Calculated properties

With DFT (r2SCAN), we obtain for RbTiF₅ (space group #74) a net moment per formula unit of 0.00 μB. Calculations on Sr₂Sb₂S₅ (space group #29) with r2SCAN+rVV10 yield a net moment per formula unit of 0.00 μB. Calculations on Pu₂Br₂F₃ (space group #12) with r2SCAN+U yield a magnetic moment per formula unit of 0.00 μB. Calculations on Ra₂USe₄ (space group #55) with r2SCAN+rVV10 yield a total spin moment of 0.00 μB per formula unit. With r2SCAN+rVV10, we obtain for HgCdTeSe (space group I212121) a total magnetic moment of 0.00 μB/formula unit. Calculations on Zr₃NbMoMnGe₃ (space group #71) with DFT (r2SCAN) yield a total magnetic moment of 0.14 μB/formula unit. Calculations on Ra₂LaBiO₆ (space group #12) with r2SCANh yield a net moment of 0.00 μB/formula unit. With r2SCAN+rVV10, we obtain for Cs2LiScCl6 (space group P-3m1) a M_tot of 0.00 μB per formula unit.